First-principles data

Calculations on tetragonal MoN₃TiZr [No. 107] with DFT (PBEsol) yield a unit cell volume of 124.9 Å³ and a number of atoms in the cell of 12.